MgTaRuCu [F$\bar{4}$3m] was studied in HSE06, where its volume of the unit cell equals 239.1 Å³ and its number of atoms in the cell equals 16. Within r2SCAN, Nb$_{2}$GeO$_{6}$ [C2/c] is found to have a volume of the unit cell of 455.5 Å³ and a number of formula units Z of 4. A-type Y2O3 [P-3m1] was studied in PET-OMAD-S (machine-learned potential), where its volume of the unit cell (Z = 1) equals 66.17 Å³. Within optB86b-vdW, eulytite (Bi$_{4}$Si$_{3}$O$_{12}$) is found to have a volume of the unit cell (76 atoms) of 1097 Å³ and a volume per atom of 14.43 Å³. Au$_{5}$Zn [P$\bar{6}$2m] was studied in OFR2, where its volume of the unit cell (6 atoms) equals 99.98 Å³. Within LDA, CdZnS$_{2}$ [P3m1] is found to have a volume of the unit cell of 85.65 Å³ and a number of formula units Z of 1. MgZnO$_{2}$ [R3m] was studied in r2SCAN, where its volume of the unit cell (hexagonal axes) equals 141.7 Å³ and its number of formula units Z equals 3. Within r2SCAN, CaAl$_{2}$S$_{4}$ [I422] is found to have a volume of the unit cell of 308.1 Å³, a number of formula units Z of 2 and a volume per atom of 22.01 Å³. Within r2SCAN, Pt$_{2}$GeSi [Pmn2$_{1}$] is found to have a volume of the unit cell of 125.9 Å³ and a number of atoms in the cell of 8. half-Heusler LuNiSb [F$\bar{4}$3m] was studied in r2SCAN, where its volume of the unit cell equals 241.2 Å³, its number of formula units Z equals 4 and its volume per atom equals 20.10 Å³. Within HSE06, Cs2SiH6 [P-3m1] is found to have a volume of the unit cell of 149.5 Å³ and a number of atoms in the cell of 9. Within r2SCAN, Ta3O4N [P63/m] is found to have a volume of the unit cell of 569.3 Å³, a number of atoms in the cell of 48 and a volume per atom of 11.86 Å³.